{"compound": "CrTl3KF5", "space_group": "R32", "method": "r2SCAN+U", "crystallographic density D_x [g cm⁻³]": 5.60, "signed distance to the hull of all other phases (positive above) [meV/atom]": 361}